DFT results

NiCr3B3 in Cmcm, orthorhombic
functional: DFT (r2SCAN)
electrons per atom (filled shells, Cr 3d): 5.1
band centre from the Fermi level (filled shells, Cr 3d): -2.79 eV
electrons per atom (filled shells, Ni 3d): 8.7
band centre from the Fermi level (filled shells, Ni 3d): -3.15 eV
electrons per atom (filled shells, B 2p): 2.6
band centre from the Fermi level (filled shells, B 2p): -5.10 eV

PdGeSeS2 in C2/m, monoclinic, mobile electrons
functional: HSE06+SOC
highest power factor over relaxation time (with a coefficient of at least 100 microvolt per K, 300 K): 7.8 ×10¹⁰ W/(m K² s)
highest power factor over relaxation time (with a coefficient of at least 100 microvolt per K, 600 K): 33 ×10¹⁰ W/(m K² s)

Co3PdGeSi3 in R3, rhombohedral
functional: PET-OMat-S (machine-learned potential)
lowest optical phonon at the zone centre (negative if imaginary): 117.4 cm⁻¹

Rb4SiO4 (rubidium orthosilicate) in C2/c, monoclinic
functional: hybrid DFT (HSE06)
calculated least direct gap: 4.21 eV
calculated band gap with spin-orbit coupling: 4.15 eV

Sn2Nb5Ge in I4/mcm, tetragonal
functional: DFT (r2SCAN)
absorption of a small sphere in water (400 to 700 nm): 13 μm²/μm³
absorption of a small sphere in water (700 to 1350 nm): 4.6 μm²/μm³

FeBiO4 in I41md, tetragonal, T = 600 K
functional: r2SCAN+U
lattice thermal conductivity (a): 4.9 W/(m K)
lattice thermal conductivity (b): 4.9 W/(m K)
lattice thermal conductivity (c): 5.8 W/(m K)

Co2(OH)3Br (cobalt hydroxybromide) in C2/m, monoclinic
functional: r2SCAN+U
highest phonon frequency: 3723 cm-1
highest longitudinal phonon frequency at gamma: 3723 cm-1
mean phonon frequency: 751 cm-1
Debye temperature of the mean phonon frequency: 1441 K
widest phonon gap: 2804 cm-1
zero point energy: 139.7 meV/atom

Sn2InPt2RhY3 in Amm2, orthorhombic
functional: DFT (r2SCAN)
absorption of a small sphere in water (400 to 700 nm): 12 μm²/μm³
absorption of a small sphere in water (700 to 1350 nm): 5.9 μm²/μm³